{"formula": "intermetallic ScTiIr", "sg": "#62", "xc": "r2SCAN", "first-neighbor distance r(Ti–Ir) [Å]": 2.47, "first-neighbor distance r(Sc–Ir) [Å]": 2.72}
{"formula": "RuSb2(010) covered by AlInAs2(100) [zincblende (110)]", "xc": "r²SCAN+rVV10 with HSE06 band edges", "valence-band offset (AlInAs2 minus RuSb2) [eV]": 0.0354, "conduction-band offset (AlInAs2 minus RuSb2) [eV]": 0.912}
{"formula": "intermetallic TiTaNb14", "sg": "#65", "xc": "r2SCAN", "average QTAIM charge of Ti [e]": 0.95, "average QTAIM charge of Ta [e]": -0.31, "average QTAIM charge of Nb [e]": -0.05}
{"formula": "lithium yttrium protactinium selenide LiYPaSe4", "sg": "#74", "xc": "r²SCAN+rVV10", "Pa spin moment magnitude (with SOC) [μB]": 0.88}
{"formula": "sodium indium ruthenium hydride NaInRuH6", "sg": "#149", "xc": "mTASK", "electron effective mass [mₑ]": 0.73}
{"formula": "intermetallic YHfIr2", "sg": "#123", "xc": "r2SCAN", "stiffness coefficient c11 [GPa]": 232, "stiffness coefficient c12 [GPa]": 122, "stiffness coefficient c13 [GPa]": 138, "stiffness coefficient c33 [GPa]": 263, "stiffness coefficient c44 [GPa]": 60.7, "stiffness coefficient c66 [GPa]": 63.7}
{"formula": "ordered GeTe0.25Se0.75", "sg": "#31", "case": "hole transport", "xc": "r²SCAN+SOC", "remark": "The undoped crystal's own electrons and holes change the coefficient by 10 μV/K or more up to 10¹⁸ per cm³ at 600 K and up to 10¹⁹ at 900 K, and the second set's often at heavier doping and lower temperature too. Those values hang on the gap, and on giving electrons and holes the same relaxation time. r2SCAN usually makes a gap too narrow. HSE06 gives these bands a gap of 0.81 eV", "peak relaxation-time-normalized power factor at 300 K [×10¹⁰ W/(m K² s)]": 23, "peak relaxation-time-normalized power factor at 600 K [×10¹⁰ W/(m K² s)]": 66, "peak relaxation-time-normalized power factor at 900 K [×10¹⁰ W/(m K² s)]": 100}
{"formula": "lanthanum nickel copper germanide La2NiCu3Ge4", "sg": "#115", "xc": "r2SCAN", "average QTAIM charge of La [e]": 1.54, "average QTAIM charge of Ni [e]": -0.35, "average QTAIM charge of Cu [e]": -0.29, "average QTAIM charge of Ge [e]": -0.47}